{"formula": "cobalt disilicide", "sg": "Cmce, no. 64", "xc": "PET-OMat-S (machine-learned potential)", "unit cell volume [Å³]": 301.2, "number of formula units Z": 8, "volume per atom [Å³]": 12.55}
{"formula": "Sr₂MoWO₈", "sg": "I4̄m2, no. 119", "xc": "MS0", "cell volume [Å³]": 410.0, "number of formula units Z": 2, "volume per atom [Å³]": 17.08}
{"formula": "2H-WSSe", "sg": "P6₃mc, no. 186", "xc": "SevenNet-l3i5+D3(BJ) (machine-learned potential)", "cell volume (Z = 2) [Å³]": 110.3, "volume per atom [Å³]": 18.39}
{"formula": "Pd₂AgCu₂In", "sg": "P3m1, no. 156", "xc": "SevenNet-0 (machine-learned potential)", "volume of the conventional unit cell (Z = 1) [Å³]": 94.25, "volume per atom [Å³]": 15.71}